First-principles data

Formula & Space group & Functional & Absorption of a small sphere in water (400 to 700 nm) [μm²/μm³] & Absorption of a small sphere in water (700 to 1350 nm) [μm²/μm³] \\
\hline
Sr2PdPtN2 & Pmmm & r2SCAN & 24 & 11 \\